Simulation summary

With an independent-particle absorption spectrum with spin-orbit coupling (r2SCAN, with HSE06's shift), we obtain for K3CuAu2As2 in C2/m (gap: HSE06, wavelength: 589, thickness: 500) a calculated height of the onset of absorption above the band gap with spin-orbit coupling of 0.03 eV, a refractive index at 589 nm with spin-orbit coupling of 3.76 and a birefringence at 589 nm with spin-orbit coupling of 1.305.

Calculations on In2ZrI6 in P21/c (gap: HSE06, wavelength: 589, thickness: 500) with an independent-particle absorption spectrum with spin-orbit coupling (PBE, with HSE06's shift) yield a calculated height of the onset of absorption above the band gap with spin-orbit coupling of 0.16 eV, a spread of the onset of absorption between polarisations with spin-orbit coupling of 0.07 eV, an absorption coefficient at 589 nm with spin-orbit coupling of 9.82 per μm, a limiting solar efficiency of a film 500 nm thick with spin-orbit coupling of 23.0 %, a refractive index at 589 nm with spin-orbit coupling of 3.77 and a birefringence at 589 nm with spin-orbit coupling of 0.573.